First-principles data

AlGaSe3 (Cc); r2SCAN meta-GGA; average distance from Ga to its 4 nearest neighbors 2.431 angstrom; average distance from Al to its 4 nearest neighbors 2.412 angstrom